Calculated properties

Formula; Space group; Functional; Result
NiRuF5 (nickel ruthenium fluoride); #15; r²SCAN+U; "magnitude of C_Q(Ru) 140 MHz; highest Ru NQR frequency 40.9 MHz"
Ba3Ti2VO8 (barium titanium vanadium oxide); #164; r²SCAN+U; "magnitude of C_Q(V) 1.40 MHz; highest V NQR frequency 0.300 MHz"
Hf-Zr-Fe-Al compound Hf3Zr3FeAl2; #189; DFT-r2SCAN; "magnitude of C_Q(Zr) 37.4 MHz; highest Zr NQR frequency 10.9 MHz; electric field gradient V_zz at Fe 7.80 ×10²¹ V/m²; η_Q(Fe) 0.00; electric field gradient V_zz at Al 3.03 ×10²¹ V/m²; η_Q(Al) 0.01"
Sc-Co compound Sc2Co; #140; DFT-r2SCAN; "magnitude of C_Q(Co) 54.8 MHz; highest Co NQR frequency 11.7 MHz"